We ran r²SCAN+U on Ca$_3$EuV$_4$O$_{12}$ (Pm, No. 6) and found that its unit-cell volume (20 atoms) is 218.8 Å³. When Ag$_2$GeSeS$_2$ (Cmc2$_1$, No. 36) is calculated with r2SCAN, the cell volume (Z = 4) is 565.0 Å³. We ran CHGNet 0.3.0 (machine-learned potential) on ordered Hf$_{0.25}$Zr$_{0.25}$Ti$_{0.5}$O$_2$ (C222, No. 21) and found that its volume of the unit cell is 315.0 Å³ and its number of atoms in the cell is 24. When Ti8Pb (I4/mmm) is calculated with GFN1-xTB (tight binding) (remark: doubtful: it relaxed to a cell whose proportions differ from the given one's by over 8%), the conventional cell volume is 332.6 Å³, the number of formula units Z is 2 and the volume per atom is 18.48 Å³. We ran r2SCAN on ordered Ta$_{0.5}$Nb$_{0.5}$Au (P4mm, No. 99) and found that its conventional cell volume is 70.64 Å³ and its number of atoms in the cell is 4. When Sr3ThN3H (Pm-3m) is calculated with HSE06, the conventional cell volume (8 atoms) is 142.8 Å³. We ran r²SCAN+U on hodgkinsonite (Zn$_2$MnSiO$_4$(OH)$_2$) and found that its cell volume is 506.9 Å³ and its number of formula units Z is 4. When Zr$_8$In$_4$Cd$_3$Ga (I4/mmm, No. 139) is calculated with PBEsol, the conventional cell volume (Z = 2) is 660.1 Å³. We ran PBEsol on Fe$_2$RhPtB$_4$ (Pm, No. 6) and found that its conventional cell volume (8 atoms) is 71.19 Å³. We ran PBEsol on chalcopyrite AgGaS$_2$ and found that its cell volume (Z = 4) is 339.8 Å³. We ran PBE on CaYTl2 (Fm-3m) and found that its cell volume is 455.2 Å³ and its number of atoms in the cell is 16. We ran SOGGA11 on Ca$_2$RhPdZn (Cm, No. 8) and found that its unit cell volume (Z = 2) is 223.0 Å³. When CsCl-type KI is calculated with SevenNet-l3i5 (machine-learned potential), the volume of the unit cell is 81.77 Å³ and the number of atoms in the cell is 2. We ran r2SCAN on NaBaH$_3$ (Imma, No. 74) and found that its cell volume is 317.8 Å³ and its number of atoms in the cell is 20. We ran PBEsol on Hg$_6$Se$_5$Te (P$\bar{3}$m1, No. 164) and found that its unit cell volume (Z = 1) is 283.5 Å³. When Li$_2$CdGe (Fm$\bar{3}$m, No. 225) is calculated with SevenNet-0 (machine-learned potential), the unit cell volume is 268.7 Å³ and the number of formula units Z is 4. When Ti$_4$CS (F222, No. 22) is calculated with LDA, the cell volume V (24 atoms) is 349.5 Å³. When IrF$_7$ (Aea2, No. 41) is calculated with r2SCAN, the unit cell volume (32 atoms) is 473.0 Å³. We ran PET-OMat-S (machine-learned potential) on LiSc4Ru2 (R-3m) and found that its unit cell volume (hexagonal axes) is 400.0 Å³, its number of formula units Z is 3 and its volume per atom is 19.05 Å³. We ran r²SCAN+rVV10 on LuSc$_2$Se$_6$ (P$\bar{3}$m1, No. 164) and found that its unit cell volume (9 atoms) is 233.5 Å³. When Bi$_2$H$_2$ClI$_3$ (P3m1, No. 156) is calculated with r²SCAN+D3(BJ), the conventional cell volume (Z = 1) is 210.7 Å³. We ran r²SCAN+U on LaNp$_2$O$_6$ (P$\bar{1}$, No. 2) and found that its volume of the conventional unit cell (18 atoms) is 248.9 Å³. When Cd$_2$AgAlTe$_4$ (I$\bar{4}$2m, No. 121) is calculated with PBEsol, the volume of the unit cell is 512.1 Å³, the number of formula units Z is 2 and the volume per atom is 32.01 Å³. When Ta2SnSe4 (Imm2) is calculated with SevenNet-l3i5 (machine-learned potential), the volume of the conventional unit cell (Z = 2) is 342.3 Å³. We ran r2SCAN on BeCu2SiS4 (Amm2) and found that its cell volume (Z = 2) is 266.3 Å³ and its volume per atom is 16.64 Å³. We ran SevenNet-0 (machine-learned potential) on SrIrNiZn (R3m, No. 160) and found that its cell volume V (hexagonal axes, 12 atoms) is 243.3 Å³. When HfCrSn2 (P4/nmm) is calculated with r2SCAN, the unit cell volume (Z = 2) is 165.8 Å³. We ran r2SCAN on ordered GaP$_{0.5}$As$_{0.5}$ (Cm, No. 8) and found that its volume of the conventional unit cell (24 atoms) is 514.5 Å³. When LaAlTa$_2$S$_8$ (Cm, No. 8) is calculated with r²SCAN+rVV10, the unit cell volume (24 atoms) is 562.1 Å³. We ran vdW-DF-cx on LuSBr (Pmmn, No. 59) and found that its cell volume (Z = 2) is 160.6 Å³ and its volume per atom is 26.76 Å³. We ran BEEF-vdW on La$_2$Ru$_3$Pt (R$\bar{3}$m, No. 166) and found that its volume of the conventional unit cell (hexagonal axes, 18 atoms) is 353.2 Å³ and its volume per atom is 19.62 Å³. We ran PBE on Al$_3$In (Pm$\bar{3}$m, No. 221) and found that its unit cell volume is 77.05 Å³ and its number of formula units Z is 1.